According to AMSET without the carriers' screening of phonons (r2SCAN's bands fitted to HSE06's, with spin-orbit coupling), orthorhombic Cu2BaTe2 (#62) has a mobility of electrons at 600 K by AMSET of 24 cm²/(V s), a peak power factor with electrons at 600 K by AMSET of 9.0 μW/(cm K²), a Seebeck coefficient with 10¹⁹ electrons per cm³ at 600 K by AMSET of -353 μV/K, a peak figure of merit with electrons at 600 K for an assumed lattice of 0.41, a mobility of electrons at 600 K by AMSET along the second-best axis of 14 cm²/(V s) and a rate at which polar phonons scatter electrons in the pure crystal at 600 K of 145.2 per ps.
At the AMSET without the carriers' screening of phonons (r2SCAN's bands fitted to HSE06's, with spin-orbit coupling) level, cubic ZnCd3Se4 (#215) shows a mobility of electrons at 600 K by AMSET of 161 cm²/(V s), a peak power factor with electrons at 600 K by AMSET of 3.9 μW/(cm K²), a Seebeck coefficient with 10¹⁹ electrons per cm³ at 600 K by AMSET of -143 μV/K, a peak figure of merit with electrons at 600 K for an assumed lattice of 0.20, a mobility of electrons at 600 K by AMSET along the second-best axis of 161 cm²/(V s) and a rate at which polar phonons scatter electrons in the pure crystal at 600 K of 78.4 per ps.